crystal	space group	case	method	remark	result
Sn2Ge5Si	P3m1	-	HSE	without LO-TO splitting	highest optical phonon frequency at Γ 387 cm-1
Ga<sub>3</sub>Ti<sub>4</sub>C<sub>6</sub>	P6<sub>3</sub>/mmc	-	r²SCAN	-	G-modulus 148 GPa; Young's modulus (Y) 357 GPa
FeHf<sub>2</sub>Sb	P2<sub>1</sub>/m	-	r²SCAN	-	density of states at the Fermi level with spin-orbit coupling 0.52 per eV per atom
Mg3Nb6O11	P-3m1	electrons	HSE06 with spin–orbit coupling	-	thermoelectric power (TEP) at 600 K with doping of 1e+18 per cubic centimetre -701 uV/K; thermoelectric power (TEP) at 600 K with doping of 1e+19 per cubic centimetre -503 uV/K; thermoelectric power (TEP) at 600 K with doping of 1e+20 per cubic centimetre -306 uV/K; thermoelectric power (TEP) at 600 K with doping of 1e+21 per cubic centimetre -118 uV/K
HfZrO4	Pc	La on Zr's site next to N on O's site, an ordered alloy	HSE	the host may rearrange around La_Zr–N_O(+6); La_Zr–N_O(+6) may not be converged	net magnetic moment of the defect with charge +6 0 Bohr magnetons
CrTi<sub>2</sub>	Cmcm	-	LDA	-	average volume per atom 14.1 Å³/atom
PdCuAsS<sub>2</sub>	Cmc2<sub>1</sub>	-	r²SCAN	-	Cu 3d partial density of states at the Fermi level per eV per Cu atom 0.27; Pd 4d partial density of states at the Fermi level per eV per Pd atom 0.27; As 4s partial density of states at the Fermi level per eV per As atom 0.075; As 4p partial density of states at the Fermi level per eV per As atom 0.12; S 3p partial density of states at the Fermi level per eV per S atom 0.31
La3Ir4Al7	C2/m	-	r²SCAN	-	intraband plasma frequency 3.28 eV; rms band velocity at the Fermi level 3.98 ×10⁵ m/s; resistivity–mean free path product (ρλ) 19.5 ×10⁻¹⁶ Ω m²; lowest plasma frequency ω<sub>p</sub> 2.12 eV; maximum plasma frequency 4.47 eV; product of resistivity and electron mean free path along the most favourable axis 11.4 ×10⁻¹⁶ Ω m²
ordered Mg<sub>0.25</sub>Zn<sub>0.75</sub>S	P3m1	sulfur-site bromine (site 7 of 8), 1 of 24 replaced	r²SCAN	doubtful	net spin magnetization integrated over the cell 0.340 Bohr magnetons; largest atomic spin magnetic moment 0.011 Bohr magnetons
Sn<sub>2</sub>Cu<sub>2</sub>ZrY	P-6m2	-	GGA-PBEsol	-	DOS near E<sub>F</sub> (about ±0.2 eV) 0.373 states/eV per atom; Voigt–Reuss–Hill shear modulus 56.29 GPa; modulus of elasticity (Hill average) 141.7 GPa; C<sub>11</sub> 194.7 GPa; C<sub>12</sub> 76.47 GPa; C<sub>13</sub> 67.11 GPa
Ruddlesden–Popper Sn<sub>2</sub>Ba<sub>3</sub>O<sub>7</sub>	-	barium-site holmium, 4e site at (0, 0, 0.19), most favorable growth conditions for the defect	r2SCAN with HSE06 band edges	-	ΔH<sub>f</sub> (E<sub>F</sub> = E<sub>VBM</sub> + E<sub>g</sub>/2) 0.51 eV
olivine-type Mg<sub>2</sub>GeSe<sub>4</sub>	-	antisite magnesium on the germanium sublattice	r2SCAN with HSE06 band edges	further charges may be stable	no. of unpaired electrons for defect charge +2 0.00; no. of unpaired electrons for defect charge -1 1; no. of unpaired electrons for defect charge -2 0.00
NpRhO<sub>4</sub>	I4<sub>1</sub>md	-	r2SCAN+U	-	energy above the ground-state hull 117 meV per atom; mass density 8.74 g/cm³
Ca<sub>3</sub>GeS<sub>4</sub>	Pmm2	-	r²SCAN	-	electronic band gap at the r2SCAN level without SOC 1.35 eV
SnGe<sub>2</sub>SSe<sub>5</sub>	Cm	under biaxial strain of +0.8% in the (001) plane	PET-OMat-S+D3(BJ) (machine-learned potential)	-	energy difference ΔE with respect to the unstrained lattice 1.189 meV per atom; avg. in-plane stress (+ = tension) 0.986 GPa
Ge<sub>20</sub>Sb<sub>26</sub>Se<sub>54</sub> glass	-	-	r2SCAN+rVV10	a learned potential made the glass	specific heat capacity in the harmonic approximation at 100 K 0.206 J/g·K; specific heat capacity in the harmonic approximation at 150 K 0.241 J/g·K; specific heat capacity in the harmonic approximation at 200 K 0.256 J/g·K; specific heat capacity in the harmonic approximation at 250 K 0.264 J/g·K; specific heat capacity in the harmonic approximation at room temperature 0.269 J/g·K; specific heat capacity in the harmonic approximation at 400 K 0.274 J/g·K
AsSBr	P2<sub>1</sub>/c	600 K	r2SCAN+rVV10	-	frequency ω at which the normalized cumulative κ<sub>L</sub> of 100 nm grains reaches 50% 35 cm-1; frequency ω at which the normalized cumulative κ<sub>L</sub> of 100 nm grains reaches 90% 130 cm-1
ThBaAs<sub>2</sub>	P6<sub>3</sub>/mmc	-	an optimally tuned hybrid with spin-orbit coupling	-	theoretical E<sub>gap</sub> 0.82 eV
Al(111) (Fm-3m)/TiSi<sub>2</sub>(001) (Fddd) interface, lattice match 2	-	-	r2SCAN+rVV10	-	interfacial work of separation 2.79 J/m2; shortest interatomic distance across the interface 2.68 Å; CPD 0.417 eV
GaCoFe<sub>3</sub>	R-3m	double counting: fixed, bands: pbesol, kelvin: 600	PBEsol+DMFT at 600 K with a fixed double counting	-	magnetic-ion PDOS normalized to the total DOS at the poorer DMFT gap edge (0 when the gap is absent or determined by a wide band) 0.00 %; average long-lived magnetic moment of the Fe atoms from DMFT 1.89 Bohr magnetons
OsMg<sub>2</sub>Na<sub>3</sub>O<sub>6</sub>	C2/m	-	r²SCAN	-	atomisation energy per atom including spin-orbit effects 4.71 eV per atom
ordered Rb<sub>2</sub>MgSn<sub>0.5</sub>Si<sub>0.5</sub>	Amm2	-	PET-OMat-S (machine-learned potential)	-	Voigt–Reuss–Hill shear modulus 5.90 GPa; modulus of elasticity (Hill average) 15.19 GPa; Hill-averaged Poisson ratio 0.287; longitudinal sound velocity v<sub>l</sub> (polycrystalline) 2.704 km s⁻¹; isotropic aggregate V<sub>S</sub> 1.479 km s⁻¹; θ<sub>D</sub> from the mean sound velocity 142.0 K
BaSi7N10	Pc	-	r²SCAN	-	Ba 5p orbital occupancy per atom 6.0; Ba 5p-band center vs. VBM (occupied states) -11.76 eV; Si 3p orbital occupancy per atom 1.1; Si 3p-band center vs. VBM (occupied states) -5.01 eV; N 2p orbital occupancy per atom 4.6; N 2p-band center vs. VBM (occupied states) -3.54 eV
Au<sub>2</sub>Co<sub>7</sub>	P-31m	-	r²SCAN	-	total magnetic moment per atom 1.51 μB/atom
Rh<sub>3</sub>Mg<sub>9</sub>La	C2/m	-	r²SCAN	-	average volume per atom 19.9 Å³/atom
Sr4Zr3TiO12	P-1	-	r²SCAN	-	wavenumber ν̃ of the most intense IR line 174 cm-1; I<sub>IR</sub> of the strongest band 3812 km/mol; total IR intensity 29046 km/mol; highest infrared-active longitudinal optical mode frequency 732 cm-1
ML SnS in contact with Tl(0001)	-	-	r2SCAN+rVV10	-	unrelaxed interfacial cleavage energy 0.501 J/m2; interlayer spacing at the contact 3.115 Å; WF of the contact 3.611 eV; vacuum-level shift ΔE<sub>vac</sub> upon sheet adsorption 0.126 eV
Mn<sub>2</sub>SrP<sub>2</sub>	P-3m1	with the lattice vectors of CaMn<sub>2</sub>P<sub>2</sub>	r²SCAN	doubtful; without LO-TO splitting	highest optical phonon frequency at Γ 393 cm-1
MnRhSi	Ima2	-	r²SCAN	-	average Mn Bader charge 0.84 e; average Rh Bader charge -1.01 e; average Si Bader charge 0.17 e
LiNbO3-type SnMnO<sub>3</sub>	-	-	r²SCAN	-	mass density 6.27 g/cm³; decomposition energy ΔE<sub>d</sub> (compound minus competing phases) 42 meV per atom; cohesive energy per atom 4.87 eV per atom
CrCoSe<sub>4</sub>	P2/m	-	r2SCAN+rVV10	-	logarithmic derivative of the magnetic moment with respect to volume 0.45; bulk modulus B 50.4 GPa
PbPd<sub>2</sub>K	P6<sub>3</sub>/mmc	(0001) slab	r²SCAN	-	E<sub>surf</sub> 0.37 J/m2